Within r²SCAN, Ti3CTe in Cmcm is found to have a Ti-3d N(E_F) per eV per Ti atom of 0.85, a C-2p N(E_F) per eV per C atom of 0.053, a Te-5s N(E_F) per eV per Te atom of 0.012 and a Te-5p N(E_F) per eV per Te atom of 0.072. Within r²SCAN, orthorhombic SrMg₇Zn₅ in Imm2, no. 44 is found to have a width of the hyperbolic region of 0.00 eV and an avg. Im ε_inter for λ from 800 to 2500 nm of 63. monoclinic ordered Ba₀.₅Sr₀.₅Mg in Cm, no. 8 was studied in r²SCAN, where its DOS at E_F equals 0.79 per eV per atom. Within PET-MAD-S 1.6 (machine-learned potential), hexagonal AuCoSe₂ in P6₃/mmc, no. 194 is found to have a Voigt–Reuss–Hill shear modulus of 32.68 GPa, a VRH-averaged elastic modulus E of 87.56 GPa, a C11 of 118.9 GPa, a C12 of 47.83 GPa, a C13 of 61.66 GPa and a C33 of 322.0 GPa.